Al2BaO4 (Ama2, No. 40) | DFT-r2SCAN | unit cell volume (Z = 4) 415.8 Å³
AuNb2 (P4/nmm, No. 129) | DFT-PBEsol | cell volume V 104.2 Å³ | number of atoms in the cell 6 | volume per atom 17.36 Å³
Zn4O3Te (I-42m) | DFT-r2SCAN | volume of the conventional unit cell 236.8 Å³ | number of formula units Z 2
Cu6Ba3SiGe2 (C2/c, No. 15) | PET-OMAD-S (machine-learned potential) | conventional cell volume (Z = 4) 1019 Å³
kesterite ZnCu2GeSe4 | AM05 | cell volume 345.0 Å³ | number of atoms in the cell 16 | volume per atom 21.56 Å³
GaScO3 (C2/m, No. 12) | DFT-r2SCAN | volume of the unit cell (20 atoms) 243.7 Å³
GaAlS3 (R-3) | DFT-PBEsol | cell volume (hexagonal axes) 525.3 Å³ | number of formula units Z 6
CoMnSe2 (P-4m2, No. 115) | r2SCAN+rVV10 (remark: doubtful: it relaxed to a cell whose proportions differ from the given one's by over 8%) | unit-cell volume (Z = 1) 88.79 Å³